First-principles data

We ran r²SCAN on Hf2VN4 (P4/nmm) and found that its largest atomic moment is 0.48 μB, its magnetisation is 0.00 T, its size of the spin polarisation at Fermi level is 0.00 % and its lead of parallel spins over the best other order is -59 meV per magnetic atom.

We ran HSE06 on NiAs-type MnSe (P63/mmc) and found that its largest atomic moment is 4.47 μB, its magnetisation is 0.00 T and its lead of parallel spins over the best other order is -122 meV per magnetic atom.